{"formula": "InHgNb4Ti2", "sg": "Pmmm, orthorhombic", "xc": "DFT (r2SCAN)", "magnetic moment per formula unit [μB]": 0.00}
{"formula": "PtDyGe", "sg": "Pnma, orthorhombic", "xc": "DFT (PBE)", "remark": "4f moments left out", "net moment [μB/formula unit]": 0.00}
{"formula": "EuCs4Si2Se6", "sg": "C2, monoclinic", "xc": "DFT (PBE)", "M_tot per f.u. [Bohr magnetons]": 7.00}
{"formula": "FeCo4Al", "sg": "P3m1", "xc": "DFT (r2SCAN)", "total magnetic moment [μB per formula unit]": 9.68}
{"formula": "VTaSe5", "sg": "P2/m, monoclinic", "xc": "MS2", "net magnetic moment [μB/formula unit]": 0.32}
{"formula": "ZrOsAl", "sg": "Amm2", "xc": "DFT (r2SCAN)", "remark": "the magnetic order is undecided", "total magnetic moment [μB/formula unit]": 0.41}
{"formula": "CuNiCo", "sg": "Imm2, orthorhombic", "xc": "hybrid DFT (HSE06)", "remark": "doubtful: it relaxed to a cell whose proportions differ from the given one's by over 8%; another spin order may be lower", "total spin moment per formula unit [μB]": 2.89}
{"formula": "Pt3Pd3V2", "sg": "Fmmm, orthorhombic", "xc": "DFT (PBEsol)", "remark": "another spin order may be lower", "magnetic moment per formula unit [μB]": 2.35}